DFT results

At the PBEsol+DMFT level, Cr2GeMo in Ama2 (-3% biaxial strain in the (010) plane) shows a long-time d-shell moment in the paramagnet (maximum over sites) of 0.228 μB, an instantaneous d-shell moment (maximum over sites) of 1.979 μB and a quasiparticle mass enhancement of 1.254. According to DFT (r2SCAN), Y3IrGa3Sn2 in P-62m has a reflectance (λ = 450 nm) of 52 %, a reflectance (λ = 550 nm) of 53 %, a reflectance (λ = 633 nm) of 53 % and a reflectance (λ = 650 nm) of 54 %. According to PET-OMAD-S (machine-learned potential), CMo2Sn in P-6m2 has a lowest zone-center optical phonon frequency (negative if imaginary) of 93.38 cm^-1. According to DFT (r2SCAN), ordered Sc2Hf0.5Ti0.5Co3 in I4/mmm (remark: doubtful) has a lowest zone-center optical phonon frequency (negative if imaginary) of 94.05 cm^-1. At the DFT (r2SCAN) level, tantalum hemicarbide in Fd-3m (no spin) shows a mass density of 14.92 g/cc, a cohesive energy of the solid of 8.35 eV atom⁻¹ and a Fermi-level density of states of 1.046 per eV per atom. In the lab, Ta2C (Mo2C type) shows a density of 15.04 g/cm³. In the lab, Ta2C (hexagonal) shows a cohesive energy of 8.58 eV per atom (atomization energy from thermochemical data at 298 K). At the DFT (r2SCAN) level, Zn3BeS4 in I-42m shows a bulk elastic modulus of 83 GPa. According to DFT (r2SCAN), a neutral silicon self-interstitial (Si_i) in Al4PtSi in R-3m (24-atom cell, from the pure elements) (remark: doubtful) has a defect formation energy of 1.85 eV. According to r2SCAN+rVV10, AsBiK2Yb2 in P4mm has an average QTAIM charge of K of 0.74 e, an average QTAIM charge of Yb of 1.24 e, an average QTAIM charge of Bi of -1.94 e and an average QTAIM charge of As of -2.02 e.